Calculations on monoclinic C6H4BBrO2 [C2/c] ((001) biaxial strain, ε = -2.25%) with DD-r2SCANH yield a computed E_gap of 6.4 eV.
Calculations on rhombohedral MoCo3Ni8 [R-3m] with r2SCAN yield a D_calc of 9.35 g/cm3, an energy relative to competing phases of 120 meV/atom, a cohesive energy of the solid of 4.66 eV/atom and a density of states at the Fermi energy of 1.07 per eV per atom.
Calculations on rhombohedral BaTiF6(11-20) contacted by hexagonal MgB2(10-11) with r2SCAN+rVV10 with HSE06 band edges (remark: this method failed a lab check: a barrier's change between two metals on one substrate) yield a barrier height ΦBn of 0.53 eV and a barrier height ΦBp of 6.11 eV.
With r2SCAN, we obtain for the (11-1) surface of monoclinic Sc5Rh2 [C2/c] a specific surface energy of 1.4 J/m².
Calculations on tetragonal La2Ni4GaSb3 [P-4m2] with r2SCAN yield a Ga NQCC (absolute value) of 29.3 MHz and a max. NQR freq. (Ga) of 14.6 MHz.
With r2SCAN, we obtain for neutral H at an interstitial site in rhombohedral Pd5Sn [R32] (supercell size: 24 atoms, chemical potential limit: Sn-rich) an E_form of 0.0 eV.
Calculations on tetragonal La5HgTe4 [I4/m] with r2SCAN+rVV10 yield a La 5d partial density of states at the Fermi level per eV per La atom of 0.67, a La 4f partial density of states at the Fermi level per eV per La atom of 0.13, a Hg 5d partial density of states at the Fermi level per eV per Hg atom of 0.021, a Te 5s partial density of states at the Fermi level per eV per Te atom of 0.006 and a Te 5p partial density of states at the Fermi level per eV per Te atom of 0.072.
With PBEsol+DMFT, we obtain for tetragonal MgFePd6 [P4/mmm] ((001) biaxial strain, ε = +1%) a maximum long-time d-shell magnetic moment in the paramagnetic phase of 2.943 μ_B and a largest unscreened (instantaneous) d-shell local moment of 3.060 μ_B.
Calculations on tetragonal Gd4BiSbN4 [P4/mmm] with PBEsol yield an elastic constant C13 of 39.16 GPa, an elastic constant C33 of 39.17 GPa, an elastic constant C44 of 14.58 GPa, a largest on-site spin moment of 6.715 μ_B, a Poisson's ratio (Hill) of 0.321 and a longitudinal acoustic velocity (polycrystalline average) of 2.913 km s⁻¹.
Calculations on orthorhombic ordered MnGa0.25Al0.75 [Pmmm] with r2SCAN yield an elastic tensor component C44 of 93.5 GPa, an elastic tensor component C55 of 113 GPa and an elastic tensor component C66 of 113 GPa.
With r2SCAN+rVV10, we obtain for triclinic BaAg2Te2 [P-1] a mean atomic volume of 31 Å^3/atom.
With r2SCAN+U, we obtain for the (010) surface of monoclinic Ba2GdMoO6 [C2/m] (outermost layer O, subsurface 2 Ba and, on the other side, outermost layer GdMoO4, subsurface O) an average surface energy of 0.96 J/m² and an isotropic part of the mean tensile surface stress of 0.5 N/m.
With r2SCAN, we obtain for glaserite-type Rb1.5Na0.5RuO4 a total magnetic moment per atom of 0.0 Bohr magnetons per atom.
With HSE06, we obtain for Mg on Si's site next to Mg on Si's site in beta-Si3N4 [P63/m] (remark: the host may rearrange around Mg_Si–Mg_Si(+1); a lower state of Mg_Si–Mg_Si(+1) may be missing; shallow levels aren't counted) a most positive stable charge state of 1 e.
With r2SCAN, we obtain for tetragonal WPt3 [I4/mmm] a color coordinate L* of 81, a colour parameter a* of -2, a b* value of -5 and a chroma C* of 5.
Calculations on triclinic Sn2MoF8 [P-1] with r2SCAN+U+rVV10 yield an in-plane hole effective mass m*h,∥ of 4.5 m0, a hole DOS mass mdh of 4.4 m0, an effective density of states in the valence band at 300 K of 2.3e+20 cm^-3, a spacing between the uppermost valence band and the next one of like spin of 0.09 eV and an absolute VBM↑–VBM↓ separation of 0.26 eV.
Calculations on Sr2Cu3AlGe4 [P-4m2] with r2SCAN yield a position of the reflectivity dip of 570 nm and a R at the reflectance dip of 39 %.
Calculations on rhombohedral La6SeBr8 [R-3] with r2SCAN+rVV10 yield a color coordinate L* of 71, a colour parameter a* of -6, a b* value of 10 and a chroma C* of 11.
Calculations on Zn0.76Hf0.24Ox glass with r2SCAN+rVV10 (remark: a learned potential made the glass) yield a material density of 6.67 g/cm3.
With r2SCAN shifted to the HSE06 gap, we obtain for monoclinic Li2CdUSe4 [P2/m] a refractive index (589 nm, 34° from c) of 2.53, a refractive index at 589 nm in a direction 15° from the a axis of 2.73 and a real part of the refractive index for E ∥ b at 589 nm of 2.84.
Calculations on rhombohedral platinum sesquisulfide (Pt2S3) [R-3m] with r2SCAN+rVV10 yield a mean atomic volume of 18 Å^3/atom.
Calculations on hexagonal YbRe2 [P63/mmc] with r2SCAN yield a DOS at EF with SOC of 1.84 per eV per atom.
Calculations on orthorhombic cobalt monoboride (CoB) [Pnma] with r2SCAN+SOC (remark: The undoped crystal's own electrons and holes change the coefficient by 10 μV/K or more up to 10²¹ per cm³ at 300 K, up to 10²¹ at 600 K and up to 10²¹ at 900 K, and the second set's often at heavier doping and lower temperature too. Those values, of which some even have their sign reversed, hang on the overlap, and on giving electrons and holes the same relaxation time. r2SCAN can close a real gap. HSE06 gives these bands a gap of 0.11 eV) yield an undoped thermopower at 300 K with ∇T along c of -33 μV/K, an undoped thermopower at 600 K with ∇T along c of -28 μV/K and an undoped thermopower at 900 K with ∇T along c of -33 μV/K.
Calculations on Pb2HfS4 [Pbam] with PBEsol yield a mean atomic volume of 24 Å^3/atom.